compound	space group	case	method	mean isomer shift δ (vs. α-Fe) [mm/s]
Nb2FeRuAs2	No. 6	Fe-57 Mossbauer data	r2SCAN	0.04